Crystal  Symmetry  Theory  Result
Li2AcUF8  I-4  r2SCAN+U  E_hull 62 meV per atom; calculated density 6.16 g cm⁻³
IrWTe4  Cm  r2SCAN+rVV10  E_hull 90 meV per atom; cohesive energy (E_coh) 4.47 eV per atom; calculated density 9.26 g cm⁻³; formation energy with SOC -0.114 eV per atom
Rb2Pd(IO3)6  R-3  r2SCAN meta-GGA  E_hull 0.0 meV per atom; cohesive energy (E_coh) 2.95 eV per atom; calculated density 5.09 g cm⁻³; formation energy with SOC -0.562 eV per atom
NiCoGeO4  Imma  r2SCAN+U  E_hull 19 meV per atom; calculated density 5.93 g cm⁻³
Rb2LiCmCl6  Fm-3m  r2SCAN+rVV10  E_hull 33 meV per atom; cohesive energy (E_coh) 3.94 eV per atom; calculated density 3.80 g cm⁻³; total magnetic moment 7 μB per formula unit; formation energy with SOC -2.405 eV per atom
RbIn(SeO4)2  R-3  r2SCAN meta-GGA  E_hull 0.0 meV per atom; cohesive energy (E_coh) 3.79 eV per atom; calculated density 4.20 g cm⁻³
β-CrPO4  Cmcm  r2SCAN+U  E_hull 0.0 meV per atom; calculated density 3.94 g cm⁻³
KPb2NpO6  C2/m  r2SCAN meta-GGA  E_hull 82 meV per atom; cohesive energy (E_coh) 4.83 eV per atom; calculated density 7.20 g cm⁻³; formation energy with SOC -2.021 eV per atom
Ca2SnTe3  P-3m1  r2SCAN+rVV10  E_hull 35 meV per atom; cohesive energy (E_coh) 3.91 eV per atom; calculated density 5.00 g cm⁻³; formation energy with SOC -1.333 eV per atom
C18H28MnN6O2S2  P-1  r2SCAN+rVV10  E_hull 181 meV per atom; cohesive energy (E_coh) 4.53 eV per atom; calculated density 1.45 g cm⁻³
Sr2Ni(SeO3)2Cl2  P21/c  r2SCAN+U  E_hull 0.0 meV per atom; calculated density 4.40 g cm⁻³
Sr3O2Cl2  C2/m  r2SCAN+rVV10  E_hull 88 meV per atom; cohesive energy (E_coh) 4.96 eV per atom; calculated density 3.59 g cm⁻³
Sr2YBiO6  C2/m  r2SCAN meta-GGA  E_hull 13 meV per atom; cohesive energy (E_coh) 5.36 eV per atom; calculated density 6.34 g cm⁻³; formation energy with SOC -2.610 eV per atom
C18H26N2Se2Sn  C2  r2SCAN+rVV10  E_hull 155 meV per atom; cohesive energy (E_coh) 4.51 eV per atom; calculated density 1.88 g cm⁻³; formation energy with SOC -0.063 eV per atom
Li(NH3)2Br  C2/c  r2SCAN+rVV10  E_hull 6 meV per atom; cohesive energy (E_coh) 3.33 eV per atom; calculated density 1.75 g cm⁻³
Ca2LaCu2GaO7  P1  r2SCAN+U  E_hull 40 meV per atom; calculated density 5.29 g cm⁻³
LuRuO4  P21/c  r2SCAN meta-GGA  E_hull 0.0 meV per atom; cohesive energy (E_coh) 5.94 eV per atom; calculated density 8.11 g cm⁻³
SrWF6  R-3  r2SCAN+U  E_hull 0.0 meV per atom; calculated density 4.56 g cm⁻³
KNpN2  C2/m  r2SCAN meta-GGA  E_hull 0.0 meV per atom; cohesive energy (E_coh) 4.83 eV per atom; calculated density 7.21 g cm⁻³; formation energy with SOC -1.147 eV per atom
V4O5F7  P1  r2SCAN+U  E_hull 3 meV per atom; calculated density 3.51 g cm⁻³
Sr2SnBiAs  P21/m  r2SCAN+rVV10  E_hull 54 meV per atom; cohesive energy (E_coh) 3.49 eV per atom; calculated density 5.51 g cm⁻³; formation energy with SOC -0.894 eV per atom
Tl2ZrI2Cl4  C2/m  r2SCAN+rVV10  E_hull 10 meV per atom; cohesive energy (E_coh) 3.62 eV per atom; calculated density 5.22 g cm⁻³; formation energy with SOC -1.477 eV per atom
FrNa5As2  Immm  r2SCAN+rVV10  E_hull 33 meV per atom; calculated density 3.08 g cm⁻³; formation energy with SOC -0.488 eV per atom
C16H16N2S2  P-1  r2SCAN+rVV10  E_hull 161 meV per atom; cohesive energy (E_coh) 4.93 eV per atom; calculated density 1.35 g cm⁻³